Q: What does r²SCAN give for Nb6Sr7O21 in R-3?
A: The states at the Fermi level per eV per atom of its element (Sr 4d) is 0.013, the states at the Fermi level per eV per atom of its element (Nb 4d) is 0.55 and the states at the Fermi level per eV per atom of its element (O 2p) is 0.027.

Q: What does r²SCAN+rVV10 with HSE06 band edges give for an O vacancy in C6H5K2NaO7 in P-1 (site 2i at 0.41 0.09 0.2) (remark: further charges may be stable)?
A: The zero phonon line (electron capture at charge +1) is 5.68 eV, the relaxation energy (electron capture at charge +1) is 3.54 eV, the emission peak if radiative (electron capture at charge +1) is 2.14 eV and the emission width at 300 K (electron capture at charge +1) is 1.18 eV.